First-principles data

## AlGaP₂ (space group P2/m, No. 10)
PET-OMat-S (machine-learned potential) results
conventional cell volume: 170.3 Å³
number of formula units Z: 2